{"formula": "CaAl2Si2O8", "sg": "P-3c1", "case": "absolute temperature 600 K", "xc": "r²SCAN", "frequency below which heat is carried (50%) [cm-1]": 103, "frequency below which heat is carried (90%) [cm-1]": 349}
{"formula": "MnHfSe4", "sg": "P2/m", "case": "at 300 K", "xc": "r2SCAN+rVV10", "frequency below which heat is carried (50%) [cm-1]": 39, "frequency below which heat is carried (90%) [cm-1]": 94}
{"formula": "Al2SnO4", "sg": "Ama2", "case": "absolute temperature 300 K", "xc": "r²SCAN", "frequency below which heat is carried (50%) [cm-1]": 54, "frequency below which heat is carried (90%) [cm-1]": 299}
{"formula": "LiSiON", "sg": "Pca21", "case": "absolute temperature 600 K", "xc": "r²SCAN", "frequency below which heat is carried (50%) [cm-1]": 123, "frequency below which heat is carried (90%) [cm-1]": 410}
{"formula": "Ba3Ge2B6O16", "sg": "P-1", "case": "absolute temperature 600 K", "xc": "r²SCAN", "frequency below which heat is carried (50%) [cm-1]": 64, "frequency below which heat is carried (90%) [cm-1]": 336}
{"formula": "NiCo5S8", "sg": "F-43m", "case": "absolute temperature 300 K", "xc": "r²SCAN", "frequency below which heat is carried (50%) [cm-1]": 76, "frequency below which heat is carried (90%) [cm-1]": 176}
{"formula": "Sr3ScP3", "sg": "Pnma", "case": "at 300 K", "xc": "r2SCAN+rVV10", "frequency below which heat is carried (50%) [cm-1]": 48, "frequency below which heat is carried (90%) [cm-1]": 135}
{"formula": "CoSnO3", "sg": "R-3", "case": "at 600 K", "xc": "r2SCAN+U", "frequency below which heat is carried (50%) [cm-1]": 65, "frequency below which heat is carried (90%) [cm-1]": 193}